Simulation summary

[rVV10] BaMn2Ge2 in No. 139, spins alternating (100) planes (remark: doubtful: it includes the strain energy of another functional's geometry): energy referenced to the solution from a ferromagnetic initial guess = -3.70 meV per Mn atom
[r2SCAN] ScMn6Al2Ge4 in No. 187, spins alternating (10-11) planes (remark: doubtful: it includes the strain energy of another functional's geometry): energy referenced to the solution from a ferromagnetic initial guess = 103.0 meV per Mn atom